[r²SCAN+rVV10] BS3SeV (space group P-1, No. 2) (remark: the magnetic order is undecided): magnetic moment = 1.47 μB/formula unit
[DFT-r2SCAN] O2STb2 (space group I4/mmm, No. 139) (remark: another spin order may be lower): magnetic moment = 12.0 μB/formula unit